crystal & theory & remark & result \\
\hline
interface of InGaP (In fraction 0.3125) with SiGe (Ge fraction 0.875), strained to GaAs (110) & HSE06+SOC & this method failed a lab check: barrier for electrons & conduction band lineup (Si0.125Ge0.875 measured from In0.3125Ga0.6875P) -0.271 eV \\
interface of BaHf0.5Sn0.5O3 with BaZr0.5Sn0.5O3, strained to BaHf0.5Sn0.5O3 (001) & a dielectric-dependent hybrid+SOC & this method failed a lab check: barrier for electrons & conduction band lineup (BaZr0.5Sn0.5O3 measured from BaHf0.5Sn0.5O3) 0.069 eV \\